Calculations on Ba₂Mn₃As₂O₂ (I4/mmm) with TM (remark: not the ground state) yield a DOS within ~0.2 eV of EF of 0.519 states/eV per atom, a spin polarization around the Fermi energy of -13.38 % and a highest spin moment of any atom of 3.497 Bohr magnetons.

Calculations on Ti5Ru6Ga (Immm) with DFT (r2SCAN) yield an average net Bader charge per Ti atom of 1.46 e, an average net Bader charge per Ru atom of -1.26 e and an average net Bader charge per Ga atom of 0.27 e.

With r2SCAN+rVV10, we obtain for Tl₂Sc₂UTe₆ (C2/m) an electron effective mass of 6.60 m_0.

With DFT (r2SCAN), we obtain for TiCu₄Si₃ (P4/mmm) an enthalpy of formation of -0.15 eV/atom.

Calculations on BaMnP2Se8 (P-3) with DFT (r2SCAN) yield an a-axis lattice constant of 6.232 Å and a cell length c of 9.037 Å.

With DFT (r2SCAN), we obtain for a V₃Pt/Ge(001) Schottky junction a specific interfacial energy of 1.05 J m⁻².

With hybrid DFT (HSE06), we obtain for scheelite-type ZrSiO₄ a median of the optical transition energies of 11.30 eV.

With DFT (r2SCAN), we obtain for CoAl2 (I4/mmm) a resistivity–mean free path product along the worst axis of 40.9 ×10⁻¹⁶ Ω m² and a current spin polarisation P of 99 %.

Calculations on C10H8CuN2O6V2 (P-1) with r2SCAN+rVV10 shifted to the HSE06 gap yield a static index of refraction (electronic only) of 1.92, an electronic part of the relative permittivity (εel) of 3.68, an optical constant n at 589 nm of 1.97, a long-wavelength birefringence of 0.346, a double refraction for 589 nm light of 0.382 and an Abbe number (νd) of 23.

Calculations on a (1 1 1)-oriented surface of AgAu₅Ga (P4/mmm) with DFT (r2SCAN) yield a WF of 4.85 eV.

Calculations on C₁₄H₈CuN₈ (Cc) with r2SCAN+rVV10 yield a copper 3d occupation number per atom of 9.2, a copper 3d band centre (filled states only, valence band top at zero) of -2.34 eV, a carbon 2p occupation number per atom of 2.6, a carbon 2p band centre (filled states only, valence band top at zero) of -5.13 eV, a nitrogen 2p occupation number per atom of 3.7 and a nitrogen 2p band centre (filled states only, valence band top at zero) of -3.95 eV.

Calculations on the (20-21) surface of BaRh3Sn2 (P6/mmm) with DFT (r2SCAN) (remark: perhaps lowered by a distortion) yield a surface formation energy of 1.14 J m⁻².

With hybrid DFT (HSE06), we obtain for W₂CuRh (Pmm2) a softest optical mode frequency at q = 0 (negative if unstable) of 63.65 cm⁻¹.

With DFT (r2SCAN), we obtain for SrSn(AsO₄)₂ (P3̄) an atomic volume of 13.8 A^3/atom.

Calculations on ScTi₃N₅ (C2/m) with DFT (r2SCAN) yield an enthalpy of formation of -1.76 eV/atom.

With MS2, we obtain for tetragonal AgGaS₂ a K0 of 67 GPa. Experiment gives it a bulk modulus of 60 GPa (chalcopyrite).

Calculations on La₂YFeBi (P4/mmm) with r2SCAN+rVV10 yield an EFG Vzz (La) of 30.3 ×10²¹ V/m², a ηQ(La) of 0.56, a magnitude of the La quadrupole coupling constant of 151 MHz, a highest-frequency La NQR line of 31.2 MHz, an EFG Vzz (Y) of -16.5 ×10²¹ V/m² and a ηQ(Y) of 0.00.

With DFT (r2SCAN), we obtain for MnIrSi (P-62m) an EFG Vzz (Mn) of -2.19 ×10²¹ V/m², a magnitude of the Mn quadrupole coupling constant of 17.5 MHz and a highest-frequency Mn NQR line of 5.07 MHz.

With DFT-PBEsol, we obtain for LaRh₂Zn₃ (P6/mmm) (under uniaxial strain of -1% in the [11̄00] direction) a DOS within ~0.2 eV of EF of 0.531 states/eV per atom, an E_strain of 0.341 meV per atom and a uniaxial stress (+ tensile, − compressive) of -0.744 GPa.

Calculations on holes in Hg3O2Cl2 (P21/c) with r2SCAN with spin–orbit coupling (remark: The undoped crystal's own electrons and holes change the coefficient by 10 μV/K or more up to 10¹⁹ per cm³ at 600 K and up to 10²⁰ at 900 K, and the second set's often at heavier doping and lower temperature too. Those values, of which some even have their sign reversed, hang on the gap, and on giving electrons and holes the same relaxation time. r2SCAN usually makes a gap too narrow. HSE06 gives these bands a gap of 1.29 eV) yield a Seebeck coefficient α for a doping density of 1e+18/cm³ at 600 K of -92 uV/K, a Seebeck coefficient α for a doping density of 1e+19/cm³ at 600 K of 528 uV/K, a Seebeck coefficient α for a doping density of 1e+20/cm³ at 600 K of 366 uV/K and a Seebeck coefficient α for a doping density of 1e+21/cm³ at 600 K of 175 uV/K.

With DFT (LDA), we obtain for Ag2HgSiS4 (Pmn21) a computed band gap Eg of 0.42 eV.

With optB88-vdW, we obtain for AuVO₃ (Cm) an electron effective mass of 1.00 m_0.

Calculations on P63/m Ba4Ta2O9(10-12) on Pmc21 ScAlN2(010) [wurtzite (10-10)], fit 3 with r2SCAN+rVV10 with HSE06 band edges yield a valence band offset (Ba₄Ta₂O₉ relative to ScAlN₂) of -1.94 eV and a conduction band offset (Ba₄Ta₂O₉ relative to ScAlN₂) of -0.550 eV.

Calculations on F on O's site in Sr3CaO4 (Cmmm) (site 4i at 0 0.26 0) with r2SCAN with HSE06 band edges yield a donor level (+/0) above Ev of 4.79 eV and a donor ionization energy (+/0) of 0.02 eV.